Within r²SCAN, Pd6GaSb2 [P-62m, no. 189] is found to have a unit cell volume of 148.5 Å³ and a number of atoms in the cell of 9.
Zn4In2O7 [P63/mmc] was studied in r²SCAN+rVV10, where its unit-cell volume (26 atoms) equals 325.3 Å³.
Within r²SCAN, InGa3Al2P6 [P3m1] is found to have a unit-cell volume (Z = 1) of 254.2 Å³.
MoIr7 [Fm-3m, no. 225] was studied in BEEF-vdW, where its unit cell volume equals 470.9 Å³, its number of formula units Z equals 4 and its volume per atom equals 14.72 Å³.
Within GGA-PBEsol, InB4P4Sb [I-4, no. 82] is found to have a unit cell volume (Z = 2) of 296.4 Å³.
Sr2Zr3O8 [C2/m, no. 12] was studied in HSE, where its unit cell volume equals 398.5 Å³, its number of formula units Z equals 2 and its volume per atom equals 15.33 Å³.
Within GGA-PBEsol, lanthanum iodide [P63/m, no. 176] is found to have a volume of the conventional unit cell of 303.9 Å³ and a number of formula units Z of 2.
Ce2O2S [P-3m1, no. 164] was studied in GGA-PBE, where its unit-cell volume equals 92.13 Å³, its number of formula units Z equals 1 and its volume per atom equals 18.43 Å³.
GaB3N2As2 [P3m1] was studied in rev-vdW-DF2, where its cell volume V (8 atoms) equals 106.5 Å³ and its volume per atom equals 13.31 Å³.
Within GGA-PBEsol, Ti2Si3C5 [P3m1, no. 156] is found to have a unit-cell volume of 113.1 Å³, a number of atoms in the cell of 10 and a volume per atom of 11.31 Å³.
NbFeSb [F-43m] was studied in AM05, where its volume of the conventional unit cell equals 203.3 Å³ and its number of formula units Z equals 4.
La2IrAu3Ge4 [P4mm, no. 99] was studied in r²SCAN, where its unit cell volume equals 204.2 Å³ and its number of atoms in the cell equals 10.
BaSrTi2O6 [Fm-3m] was studied in GGA-PBEsol, where its unit cell volume (40 atoms) equals 486.5 Å³.
chalcopyrite copper aluminum diselenide was studied in r²SCAN, where its unit cell volume (16 atoms) equals 345.8 Å³.
Within BEEF-vdW, YSc2OsC4 [Immm, no. 71] is found to have a volume of the unit cell of 199.8 Å³ and a number of formula units Z of 2.
Within r²SCAN, ZnInHfN3 [Pm, no. 6] is found to have a cell volume V of 961.2 Å³, a number of formula units Z of 12 and a volume per atom of 13.35 Å³.